NbV2Si in P42/mmc; anisotropic Eliashberg theory in r²SCAN; Tc within anisotropic Migdal-Eliashberg theory at the r2SCAN level 17.3 K
TaGe in #62; anisotropic Eliashberg theory in r²SCAN; Tc within anisotropic Migdal-Eliashberg theory at the r2SCAN level 10.0 K
Sn3AlSr2 in #160; anisotropic Eliashberg theory in r²SCAN; Tc within anisotropic Migdal-Eliashberg theory at the r2SCAN level 0.1 K